Simulation summary

[r2SCAN+rVV10] triclinic Ag2F3O in P-1, triclinic: total magnetic moment per formula unit = 0.00 μB
[HSE06 hybrid DFT] monoclinic GeHo2MgO6 in P21/c, monoclinic (remark: 4f moments left out): total magnetic moment per formula unit = 0.00 μB
[DFT-LDA] tetragonal F6NbV in I4/mmm, tetragonal: total magnetic moment per formula unit = 0.00 μB
[r2SCAN meta-GGA] rhombohedral AgCoPd2 in R3m, rhombohedral: total magnetic moment per formula unit = 2.53 μB
[r2SCAN+rVV10] monoclinic O9ScV3 in P21, monoclinic: total magnetic moment per formula unit = 0.00 μB
[r2SCAN meta-GGA] Ti4Ru2Fe4Ir2ZnGa3 in Fmm2 (remark: another spin order may be lower): total magnetic moment per formula unit = 3.32 μB
[r2SCAN meta-GGA] tetragonal F2Fe2OSe2Sr2 in I4/mmm, tetragonal: total magnetic moment per formula unit = 0.00 μB
[r2SCAN+rVV10] rhombohedral Se3Zr2 in R-3, rhombohedral: total magnetic moment per formula unit = 0.00 μB
[r2SCAN meta-GGA] Cu2Co(CN)3 in Cmc21: total magnetic moment per formula unit = 0.00 μB
[r2SCAN meta-GGA] hexagonal CuHo3Se7Si in P63, hexagonal (remark: 4f moments left out): total magnetic moment per formula unit = 0.00 μB
[r2SCAN+U] monoclinic Ca2MnO8Ta2 in C2/c, monoclinic: total magnetic moment per formula unit = 0.00 μB
[r2SCAN meta-GGA] tetragonal Na2NiO4Zn in P4122, tetragonal: total magnetic moment per formula unit = 0.00 μB
[MVS] hexagonal BCo6Ga2 in P-62m, hexagonal (remark: another spin order may be lower): total magnetic moment per formula unit = 8.79 μB
[r2SCAN meta-GGA] orthorhombic Cu5Pt27 in Cmmm, orthorhombic: total magnetic moment per formula unit = 0.00 μB
[vdW-DF-C09] tetragonal Co3Fe2Mn in P4/mmm, tetragonal: total magnetic moment per formula unit = 13.40 μB
[r2SCAN meta-GGA] AgPbO2 in C2/m: total magnetic moment per formula unit = 0.00 μB